{"formula": "Mg3Te2S", "sg": "Cm, no. 8", "xc": "rVV10", "mean distance from Te to its 4 nearest neighbours [Å]": 2.834, "mean distance from S to its 4 nearest neighbours [Å]": 2.522}